Simulation summary

With r2SCAN+D3(BJ), we obtain for triclinic TeICl (P1, #1) a cell volume V (6 atoms) of 212.4 Å³.
Calculations on rhombohedral Na3SbS4 (R3c, #161) with r2SCAN meta-GGA yield a cell volume V (hexagonal axes) of 1116 Å³ and a number of formula units Z of 6.
With HSE06 hybrid DFT, we obtain for V2C (R-3m) a cell volume V (hexagonal axes) of 96.57 Å³, a number of formula units Z of 3 and a volume per atom of 10.73 Å³.
With r2SCAN+SOC, we obtain for tetragonal hafnium titanium oxide (Hf3TiO8) (P-4m2, #115) a cell volume V of 129.4 Å³ and a number of formula units Z of 1.
Calculations on rhombohedral CsLiB2Br8 (R-3, #148) with r2SCAN+rVV10 yield a cell volume V (hexagonal axes, 36 atoms) of 989.6 Å³.
Calculations on monoclinic AgGaSe2O8 (C2/m, #12) with DFT-LDA yield a cell volume V of 303.4 Å³ and a number of atoms in the cell of 24.
With r2SCAN meta-GGA, we obtain for monoclinic lanthanum tungsten nitride (LaWN3) (C2/m, #12) a cell volume V (40 atoms) of 827.2 Å³.
Calculations on monoclinic GeP (C2/m) with rVV10 yield a cell volume V (Z = 12) of 529.2 Å³.
Calculations on orthorhombic InGaPAs (Pmm2, #25) with optB88-vdW yield a cell volume V (4 atoms) of 99.82 Å³.
With r2SCAN meta-GGA, we obtain for LaPdMnGe2 (I-4m2) a cell volume V of 195.6 Å³ and a number of formula units Z of 2.
With HSE06 hybrid DFT, we obtain for MgCdZnSe3 (P63mc) a cell volume V of 313.4 Å³, a number of formula units Z of 2 and a volume per atom of 26.11 Å³.
With rev-vdW-DF2, we obtain for trigonal cadmium aluminum telluride (CdAl2Te4) (P-3m1, #164) a cell volume V (Z = 1) of 223.9 Å³.